Sn3Hf5 in P63/mcm / r2SCAN, harmonic / r2SCAN vibrational entropy at 298 K: 320.0 J/(mol K) / highest Γ-point phonon frequency without LO-TO splitting (r2SCAN): 228 1/cm / softest unstable phonon frequency calculated with the r2SCAN functional (negative, or 0 if there is none): 0 1/cm / min ω_opt(Γ) (r2SCAN, < 0 if imaginary): 59 1/cm / mean vibrational frequency from the r²SCAN functional: 126 1/cm / r2SCAN zero-point vibrational energy: 23.4 meV per atom